r2SCAN+D3(BJ)-ATM gives Cs2CaTe2 (Ibam) a unit cell volume of 991.5 Å³ and a number of atoms in the cell of 20.
vdW-DF2 predicts that AgRu (Pm-3m) has a cell volume of 34.56 Å³ and a number of atoms in the cell of 2.
HSE06 gives Na2MoOBr5 (I4mm) (remark: not the ground state) a conventional cell volume (18 atoms) of 651.3 Å³.
r2SCAN+U gives Mo4Tc6O27 (P-3m1) a unit cell volume of 699.3 Å³ and a number of atoms in the cell of 37.
PET-MAD-S 1.6 (machine-learned potential) predicts that Ba2Ag4BiAs3 (P-4m2) has a volume of the unit cell of 248.8 Å³ and a number of formula units Z of 1.
rVV10 predicts that SeO2 (Pmc2_1) has a unit cell volume (12 atoms) of 176.0 Å³ and a volume per atom of 14.66 Å³.
PBEsol gives Na2LaO(PO4) (Pna21) a unit cell volume of 491.8 Å³ and a number of formula units Z of 4.
PBE predicts that AgAl3 (Pm-3m) has a conventional cell volume (4 atoms) of 67.80 Å³.
PBE predicts that Pb4SSeTe2 (P2/m) has a unit cell volume (8 atoms) of 254.7 Å³ and a volume per atom of 31.83 Å³.
r2SCAN predicts that HfMoN (P4/nmm) has a conventional cell volume of 78.85 Å³ and a number of atoms in the cell of 6.
r2SCAN predicts that LaSiAl3 (I4mm) has a unit cell volume of 201.7 Å³ and a number of atoms in the cell of 10.
PBEsol gives ZnZrO2Se (P4/mmm) a unit cell volume (5 atoms) of 89.07 Å³.